DFT results

According to DFT-r2SCAN, hexagonal Ni$_{3}$FeNdB [P6/mmm] has a volume of the unit cell (Z = 2) of 156.2 Å³ and a volume per atom of 13.02 Å³.

At the DFT-r2SCAN level, orthorhombic GaLaN$_{2}$ [Pbca] shows a cell volume (Z = 8) of 498.2 Å³.

According to r2SCAN+D4, rock salt rubidium fluoride [Fm$\bar{3}$m] has a conventional cell volume (8 atoms) of 177.8 Å³.

At the r2SCAN+rVV10 level, Rb2ZnSnCl6 [P1] shows a conventional cell volume of 299.4 Å³, a number of formula units Z of 1 and a volume per atom of 29.94 Å³.

At the DFT-HSE06 level, tetragonal TiFeCu$_{2}$S$_{4}$ [P$\bar{4}$m2] shows a unit cell volume (8 atoms) of 154.6 Å³.

According to MACE-MPA-0 (machine-learned potential), TiPt2 [I41/amd] has a cell volume V (Z = 8) of 371.1 Å³ and a volume per atom of 15.46 Å³.

At the DFT-r2SCAN level, tetragonal Ga$_{7}$Pt$_{2}$Ru$_{4}$ [I4/mmm] shows a volume of the unit cell (26 atoms) of 362.4 Å³.

At the DFT-r2SCAN level, monoclinic Ga$_{8}$Ni$_{3}$CoY$_{4}$ [Cm] shows a conventional cell volume of 549.1 Å³ and a number of atoms in the cell of 32.

According to PET-OMAD-S (machine-learned potential), monoclinic BaSbAuTe$_{3}$ [P2$_{1}$/m] has a volume of the conventional unit cell of 390.1 Å³, a number of atoms in the cell of 12 and a volume per atom of 32.51 Å³.

At the CHGNet 0.3.0 (machine-learned potential) level, Sr2MnWO6 [P21/c] (remark: not the ground state) shows a unit cell volume of 270.4 Å³ and a number of atoms in the cell of 20.

According to DFT-PBEsol, rhombohedral LuLaP$_{2}$ [R$\bar{3}$m] has a unit-cell volume (hexagonal axes) of 280.3 Å³ and a number of atoms in the cell of 12.

At the PBE0 level, cubic TiBeCs$_{2}$O$_{4}$ [F$\bar{4}$3m] shows a conventional cell volume of 519.4 Å³, a number of atoms in the cell of 32 and a volume per atom of 16.23 Å³.